Computed values

Within DFT-PBEsol, SiGeO4 (space group P63mc) (remark: doubtful) is found to have a unit cell volume of 231.9 Å³ and a number of formula units Z of 2.

Ag2SnSeSTe (space group Cc) was studied in DFT-PBEsol, where its cell volume V equals 657.6 Å³ and its number of formula units Z equals 4.

K2TeCl4I2 (space group #139) was studied in WC, where its unit cell volume (Z = 2) equals 607.6 Å³.

Within PET-MAD-S 1.6 (machine-learned potential), TaC (space group #63) is found to have a unit cell volume (Z = 4) of 98.23 Å³.

Within DFT-r2SCAN, Sc7Si2Te2 (space group Imm2) is found to have a unit cell volume (Z = 2) of 488.0 Å³ and a volume per atom of 22.18 Å³.

MgBe2S3 (space group Cc) was studied in DFT-r2SCAN, where its unit cell volume equals 405.0 Å³ and its number of atoms in the cell equals 24.

Within DFT-PBEsol, SrCoZnGa2 (space group #123) is found to have a unit cell volume (5 atoms) of 96.18 Å³.

Within DFT-PBEsol, Pd2In3 (space group #164) is found to have a volume of the unit cell of 98.10 Å³ and a number of formula units Z of 1.

YSeCl (space group #59) was studied in r2SCAN+D3(BJ), where its unit cell volume equals 170.9 Å³ and its number of formula units Z equals 2.

InSbSe3 (space group #62) was studied in HSE06+D3, where its unit cell volume (Z = 4) equals 510.8 Å³.

Within EAM (force field), PtCo5Pd2 (space group #156) is found to have a conventional cell volume of 101.4 Å³ and a number of atoms in the cell of 8.

La2NAs (space group P4/mmm) was studied in MACE-MPA-0 (machine-learned potential), where its volume of the conventional unit cell equals 97.88 Å³ and its number of atoms in the cell equals 4.